With DFT-r2SCAN, we obtain for MoZrHf2 (No. 123) a plasma frequency of 5.21 eV, a rms Fermi velocity of 3.77 ×10⁵ m/s, a resistivity times mean free path of 7.24 ×10⁻¹⁶ Ω m², a lowest plasma frequency of 3.92 eV, a highest plasma frequency of 5.75 eV and a resistivity times mean free path along best axis of 5.85 ×10⁻¹⁶ Ω m².
Calculations on Cu2AgZnLi10 (No. 5) with optPBE-vdW (remark: doubtful: it includes the strain energy of another functional's geometry) yield a formation energy of -0.08 eV per atom.
With r2SCAN+U+rVV10, we obtain for PbMnCl6 (C2/c) a mean Bader basin volume (Pb) of 22.5 Å³, a mean Bader basin volume (Mn) of 8.3 Å³ and a mean Bader basin volume (Cl) of 27.4 Å³.
Calculations on ordered AlAs0.5P0.5 (No. 115) with DFT-HSE06 yield a calculated band gap of 1.91 eV.
With r2SCAN+rVV10, we obtain for tetragonal FePt (101) deposited on hexagonal Ti (10-11) a work of separation of 4.90 J/m², a shortest distance across of 2.40 Å and a contact potential of 0.763 eV.
Calculations on MnGeP2 (I-42d) with rev-vdW-DF2 yield a lattice constant a of 5.515 Å and a lattice constant c of 10.512 Å.
With DFT-r2SCAN, we obtain for IrNb2Si2 (No. 12) (remark: metallic, and in good metals electrons carry most of the heat) a bulk over shear modulus of 2.15, a longitudinal sound speed of 6.22 km/s, a transverse sound speed of 3.33 km/s, a mean sound speed of 3.72 km/s, a Debye temperature of 447 K and a minimum lattice thermal conductivity of 1.2 W/(m K).
With r2SCAN+rVV10, we obtain for ordered Rb0.5K0.5ZnCl3 (No. 15) an energy above hull of 46 meV/atom, a cohesive energy of 3.07 eV/atom and a density of 2.45 g/cm³.